Computed values

With PBEsol+DMFT, we obtain for tetragonal Ta₂RhSi₂ (P4/mbm) a γ of 7.085 mJ/(mol K²). Calculations on a (101̄0) slab of trigonal IrCo (P3̄m1) (4.6-Å-thick slab) with PBEsol+DMFT yield a γ of 25.40 mJ/(mol K²). With PBEsol+DMFT, we obtain for the (110) surface of Ta3Mo2Fe (P4/mmm) (6.7 Å film) a γ of 18.768 mJ/(mol K²). With PBEsol+DMFT, we obtain for V2In (I4/mmm) a γ of 6.783 mJ/(mol K²). With PBEsol+DMFT, we obtain for tetragonal Sr₂TiNbO₆ (I4/m) (+2% [110] uniaxial strain) a γ of 7.96 mJ/(mol K²). With PBEsol+DMFT, we obtain for orthorhombic CaLaAuNi (Amm2) a γ of 7.640 mJ/(mol K²). Calculations on the (100) surface of VWRu (P4/nmm) (6.1 Å film) with PBEsol+DMFT yield a γ of 10.383 mJ/(mol K²). Calculations on Ti2Ir2Co2ZnGa (P-4m2) with PBEsol+DMFT yield a γ of 29.368 mJ/(mol K²).